Simulation summary

According to HSE, Zn<sub>2</sub>CdSe<sub>3</sub> in I2<sub>1</sub>2<sub>1</sub>2<sub>1</sub>, no. 24 has an energy of mixing from ZnSe and CdSe in the P6222 structure of 13.31 meV/atom.